First-principles data

Task: estimate the VASP (PBE) result for Si-face 3C-SiC(111) terminated with 2/3 F and 1/3 OH.
Answer: E_graft -1.04 eV per site and surface ionization potential 7.03 eV